Calculated properties

With hybrid DFT (HSE06), we obtain for Cl on As's site in zinc-blende InAs (F-43m) a transition level above valence band (+2/+1) of 0.41 eV, a transition level below conduction band (+2/+1) of 0.01 eV, a transition level above valence band (+1/0) of 0.43 eV and a transition level below conduction band (+1/0) of 0.00 eV.
Calculations on Fe on Ga's site in AgGaGeS4 (I-4) with DD-RSH-CAM yield a transition level above valence band (0/-1) of 1.93 eV and a transition level below conduction band (0/-1) of 1.81 eV.
Calculations on O on N's site in Sr3WN4 (Pmn21) (site 4b at 0.2 0.69 0.55) with hybrid DFT (HSE06) yield a transition level above valence band (+1/-1) of 2.62 eV and a transition level below conduction band (+1/-1) of 0.51 eV.
Calculations on Te vacancy in BaGeTeO6 (P312) with DD-RSH-CAM yield a transition level above valence band (+3/+2) of 1.77 eV, a transition level below conduction band (+3/+2) of 5.28 eV, a transition level above valence band (+2/+1) of 3.63 eV, a transition level below conduction band (+2/+1) of 3.42 eV, a transition level above valence band (-1/-2) of 5.08 eV and a transition level below conduction band (-1/-2) of 1.98 eV.
Calculations on P on Se's site in BiRhSe (P213) with hybrid DFT (HSE06) yield a transition level above valence band (0/-1) of 0.00 eV and a transition level below conduction band (0/-1) of 0.70 eV.
With hybrid DFT (HSE06), we obtain for an Y_Sr center in SrSeO3 (P21/m) a transition level above valence band (+1/-1) of 3.73 eV and a transition level below conduction band (+1/-1) of 1.42 eV.
Calculations on a Va_Cd center in ordered Mg0.5Cd0.5Te (I-42d) with r²SCAN+rVV10 with HSE06 band edges yield a transition level above valence band (-1/-2) of 1.23 eV and a transition level below conduction band (-1/-2) of 1.23 eV.
Calculations on a H_i center in PdAg2BaF6 (C2/m) with hybrid DFT (HSE06) yield a transition level above valence band (+1/0) of 1.86 eV, a transition level below conduction band (+1/0) of 1.43 eV, a transition level above valence band (0/-1) of 3.29 eV and a transition level below conduction band (0/-1) of 0.00 eV.
With DD-RSH-CAM, we obtain for Cl vacancy in matlockite-type SrClF (P4/nmm) a transition level above valence band (+1/0) of 6.96 eV, a transition level below conduction band (+1/0) of 2.46 eV, a transition level above valence band (0/-1) of 7.92 eV and a transition level below conduction band (0/-1) of 1.50 eV.
With r²SCAN with HSE06 band edges, we obtain for Sn on Zn's site in Zn2Sn2As3N (C2) (remark: further charges may be stable) a transition level above valence band (+2/+1) of 0.27 eV, a transition level below conduction band (+2/+1) of 0.01 eV, a transition level above valence band (+1/0) of 0.28 eV and a transition level below conduction band (+1/0) of 0.00 eV.
With DD-RSH-CAM, we obtain for a Se_Sb center in SbAsSe3 (Pnma) (remark: further charges may be stable) a transition level above valence band (+1/-1) of 0.40 eV and a transition level below conduction band (+1/-1) of 0.44 eV.
Calculations on a Co_Mg center in Zn2CdMg2Te5 (I-4m2) with hybrid DFT (HSE06) yield a transition level above valence band (0/-1) of 1.86 eV and a transition level below conduction band (0/-1) of 0.47 eV.